Calculated properties

According to MACE-MPA-0 (machine-learned potential), Hf3TaCN3 (space group Pmmm) (remark: without LO-TO splitting) has a maximum zone-center phonon frequency (no LO-TO splitting) of 569 1/cm. At the r2SCAN meta-GGA level, the (001) face of Cu2SiSe3 (space group Cc, monoclinic) (top layer half a layer of Se, then 2 Se and, on the other side, top layer half a layer of Se, then 2 Cu) shows a mean surface energy γ of 0.54 J m⁻² and a mean direction-averaged surface stress (tensile positive) of 0.0 N/m. According to r2SCAN meta-GGA, Ga9Sc2Y (space group P4/mmm, tetragonal) has an Y 4d PDOS per atom integrated over occupied states of 2.5, an yttrium 4d band centre (filled states only, Fermi level at zero) of -2.80 eV, a Sc 3d PDOS per atom integrated over occupied states of 2.1, a scandium 3d band centre (filled states only, Fermi level at zero) of -2.24 eV, a Ga 4s PDOS per atom integrated over occupied states of 1.1 and a gallium 4s band centre (filled states only, Fermi level at zero) of -6.31 eV. At the r2SCAN with HSE06 band edges level, the point defect Al(Pb) in PbRb2O3 (space group Pnma, orthorhombic) shows a number of unpaired spins in charge state +1 of 0.00, a number of unpaired spins in charge state 0 of 1 and a number of unpaired spins in charge state -1 of 0.00.